Calculated properties

Zr4IrAu [P4/mmm] | DFT (r2SCAN) | first-neighbor distance r(Zr–Ir) 2.85 angstrom | first-neighbor distance r(Zr–Au) 2.99 angstrom
Mg3CuAu6 [P21/m] | DFT (r2SCAN) | first-neighbor distance r(Cu–Au) 2.63 angstrom | first-neighbor distance r(Mg–Au) 2.71 angstrom | distance between nearest gold atoms 2.81 angstrom
Cl6Hg2Zn [C2/c] | r²SCAN+rVV10 | first-neighbor distance r(Zn–Cl) 2.23 angstrom | first-neighbor distance r(Hg–Cl) 2.38 angstrom
Mn23FeO32 [P-1] | r²SCAN+U | first-neighbor distance r(Mn–O) 1.92 angstrom | first-neighbor distance r(Fe–O) 1.98 angstrom
Ca4YPd5 [P4/mmm] | DFT (r2SCAN) | first-neighbor distance r(Y–Pd) 2.96 angstrom | first-neighbor distance r(Ca–Pd) 3.03 angstrom
AlPtSr [Pnma] | DFT (r2SCAN) | first-neighbor distance r(Pt–Al) 2.56 angstrom | first-neighbor distance r(Sr–Pt) 3.13 angstrom
CsHMoO9P2 [P21/c] | DFT (r2SCAN) | first-neighbor distance r(H–O) 1.02 angstrom | first-neighbor distance r(P–O) 1.49 angstrom | first-neighbor distance r(Mo–O) 1.70 angstrom | first-neighbor distance r(Cs–O) 3.13 angstrom
PdY3Zn2 [P-3m1] | DFT (r2SCAN) | first-neighbor distance r(Y–Zn) 3.03 angstrom | first-neighbor distance r(Y–Pd) 3.04 angstrom
Br6TcTl [C2/m] | r²SCAN+rVV10 | first-neighbor distance r(Tc–Br) 2.50 angstrom | first-neighbor distance r(Tl–Br) 2.84 angstrom
Ge2MgTm2 [P4/mbm] | DFT (r2SCAN) | distance between nearest germanium atoms 2.51 angstrom | first-neighbor distance r(Mg–Ge) 2.83 angstrom | first-neighbor distance r(Tm–Ge) 2.90 angstrom
Ba2Ga3Sr2 [C2/m] | DFT (r2SCAN) | distance between nearest gallium atoms 2.61 angstrom | first-neighbor distance r(Sr–Ga) 3.31 angstrom | first-neighbor distance r(Ba–Ga) 3.41 angstrom
KUTiO5 [C2/c] | r²SCAN+U | first-neighbor distance r(Ti–O) 1.82 angstrom | first-neighbor distance r(U–O) 2.10 angstrom | first-neighbor distance r(K–O) 2.61 angstrom
Ni8ZnZr3 [R3m] | DFT (r2SCAN) | distance between nearest nickel atoms 2.38 angstrom | first-neighbor distance r(Ni–Zn) 2.70 angstrom | first-neighbor distance r(Zr–Ni) 2.71 angstrom
Co3Ga5Zr2 [Ibam] | DFT (r2SCAN) | first-neighbor distance r(Co–Ga) 2.31 angstrom | first-neighbor distance r(Zr–Co) 2.80 angstrom
Mn2Ni3P [R-3m] | DFT (r2SCAN) | first-neighbor distance r(Ni–P) 2.25 angstrom | first-neighbor distance r(Mn–Ni) 2.62 angstrom
ZrIr [Pm-3m] | DFT (r2SCAN) | first-neighbor distance r(Zr–Ir) 2.85 angstrom
LaNb2Ir2 [I4/mmm] | DFT (r2SCAN) | first-neighbor distance r(Nb–Ir) 2.58 angstrom | first-neighbor distance r(La–Ir) 3.45 angstrom
As2CdMg2 [P3m1] | DFT (r2SCAN) | first-neighbor distance r(Mg–As) 2.64 angstrom | first-neighbor distance r(Cd–As) 2.67 angstrom
Li4Pu3S8Zr [R-3m] | DFT (r2SCAN) | first-neighbor distance r(Zr–S) 2.62 angstrom | first-neighbor distance r(Li–S) 2.70 angstrom | first-neighbor distance r(Pu–S) 2.77 angstrom
Mg3Ni6Si5 [Pmmn] | DFT (r2SCAN) | first-neighbor distance r(Ni–Si) 2.28 angstrom | first-neighbor distance r(Mg–Ni) 2.61 angstrom
Ru4SmSn6 [I-42m] | DFT (r2SCAN) | first-neighbor distance r(Ru–Sn) 2.58 angstrom | first-neighbor distance r(Sm–Ru) 3.28 angstrom
AgNi4Ta [F-43m] | DFT (r2SCAN) | distance between nearest nickel atoms 2.36 angstrom | first-neighbor distance r(Ni–Ag) 2.76 angstrom | first-neighbor distance r(Ta–Ni) 2.76 angstrom
Ca3LaMg2 [Pmc21] | DFT (r2SCAN) | first-neighbor distance r(Ca–Mg) 3.42 angstrom | first-neighbor distance r(La–Mg) 3.49 angstrom
Ce2PmHoN4 [P2/m] | DFT (r2SCAN) | first-neighbor distance r(Ce–N) 2.48 angstrom | first-neighbor distance r(Ho–N) 2.48 angstrom | first-neighbor distance r(Pm–N) 2.54 angstrom